{"compound": "FeIr", "space_group": "I41/amd", "method": "r²SCAN", "DOS(EF) (with SOC) [per eV per atom]": 0.71, "atomisation energy per atom including spin-orbit effects [eV/atom]": 5.59}
{"compound": "Zn6Ni6Zr", "space_group": "#71", "method": "r²SCAN", "volume per atom [A^3/atom]": 13}
{"compound": "triclinic RuP4", "system": "vacancy on the P sublattice, 2i site at (0.27, 0.43, 0.45)", "method": "r2SCAN with HSE06 band edges", "remark": "further charges may be stable", "zero-phonon line for hole capture in charge state -1 [eV]": 1.12, "E_rel (h⁺ capture at q = -1) [eV]": 0.12, "average phonon energy for hole capture in charge state -1 [meV]": 31, "Huang–Rhys factor (lower bound) for hole capture in the -1 charge state": 3.7, "classical activation energy for non-radiative capture of a hole by the defect with charge -1 [eV]": 2.18, "emission peak energy for radiative hole capture in charge state -1 [eV]": 1.00}
{"compound": "C18H42B20", "space_group": "#2", "method": "r2SCAN+rVV10", "volume per atom [A^3/atom]": 9}
{"compound": "YSr2SbO6", "space_group": "#14", "method": "r²SCAN", "rigidity modulus [GPa]": 78, "Young's modulus [GPa]": 198}
{"compound": "PdNiO", "space_group": "#123", "method": "r²SCAN", "remark": "metallic, and in good metals electrons carry most of the heat", "ratio of bulk modulus to shear modulus": 4.38, "longitudinal sound velocity [km s⁻¹]": 5.03, "transverse elastic wave velocity vt [km s⁻¹]": 2.11, "average sound speed v_avg [km s⁻¹]": 2.38, "θ_Debye [K]": 314, "minimum lattice thermal conductivity [W/(m K)]": 1.0}
{"compound": "WGdO4Cl", "space_group": "#12", "system": "T = 300 K", "method": "r²SCAN", "κL ∥ a (within one 100 nm grain) [W/(m K)]": 1.3, "phonon thermal conductivity in the b direction inside one 100 nm grain [W/(m K)]": 1.3, "phonon thermal conductivity in the c direction inside one 100 nm grain [W/(m K)]": 1.6}
{"compound": "TaRhPt2", "space_group": "Amm2", "method": "r²SCAN", "real part of the dielectric function at 633 nm": 20, "ε2 at 633 nm": 32}